{"compound": "LuMg2TaN4", "space_group": "P4_122, no. 91", "method": "r2SCAN meta-GGA", "crystal density [g/cm^3]": 8.56, "formation energy ΔE_cp relative to the most competing phases [meV/atom]": 28, "cohesion energy [eV per atom]": 5.84}
{"compound": "VMo2Si6", "space_group": "C222, no. 21", "method": "r2SCAN meta-GGA", "shear modulus G [GPa]": 169.6, "elastic modulus [GPa]": 401}
{"compound": "Sn3PbTe4", "space_group": "Pm-3m, no. 221", "method": "DFT (PBEsol)", "bulk elastic modulus [GPa]": 47}
{"compound": "BaNiSb", "space_group": "P-6m2, no. 187", "method": "r²SCAN+rVV10", "average volume per atom [A^3/atom]": 27.6}
{"compound": "Si2CGe", "space_group": "Cm, no. 8", "system": "neutral V_Ge defect (site 3 of 3), 36-atom simulation cell, with respect to the elemental phases", "method": "SevenNet-l3i5 (machine-learned potential)", "remark": "doubtful: it relaxed to a cell whose proportions differ from the given one's by over 8%", "ΔE_f [eV]": 0.75}
{"compound": "alpha-As2Te3", "space_group": "C2/m", "method": "r2SCAN meta-GGA", "crystal density [g/cm^3]": 5.74, "formation energy ΔE_cp relative to the most competing phases [meV/atom]": 1, "cohesion energy [eV per atom]": 2.51, "experiment": "density 6.25 g/cm³ (monoclinic), cohesive energy 2.64 eV per atom (heats of formation)"}
{"compound": "K2NaCrF6", "space_group": "P4/mmm, no. 123", "method": "r²SCAN+U", "highest magnetic moment on any atom [μ_B]": 2.37, "saturation magnetisation μ_0M_s [T]": 0.00, "E(lowest non-FM order) − E(FM) [meV per magnetic atom]": -6}
{"compound": "LiSi6S", "space_group": "R-3m, no. 166", "method": "a calculation of masses (PBEsol's bands fitted to HSE06's, without spin-orbit coupling)", "HSE06 conduction-band complexity factor": 13.9, "conduction-band DOS effective mass from HSE06 [m0]": 2.07, "HSE06 electron effective mass along the lightest direction [m0]": 0.25, "HSE06 conduction-band effective mass in the heavy-mass direction [m0]": 3.69, "minimum vertical separation between the two lowest conduction bands near the CBM (HSE06) [eV]": 0.19, "assured Fermi surface complexity factor for electrons from HSE06": 13.9}
{"compound": "Rb3Bi2Br9", "space_group": "P-3m1, no. 164", "method": "DFT (PBE)", "average volume per atom [A^3/atom]": 40.7}
{"compound": "LiSr2PdH6", "space_group": "P4/mmm, no. 123", "method": "r2SCAN meta-GGA", "E_form [eV per atom]": -0.56}
{"compound": "Th2Sb2AsS", "space_group": "P2_1/m, no. 11", "method": "r²SCAN+rVV10", "average volume per atom [A^3/atom]": 25.7}
{"compound": "Sr2In", "space_group": "P63/mmc", "method": "r2SCAN meta-GGA", "magnetic moment per atom [μB per atom]": 0.25}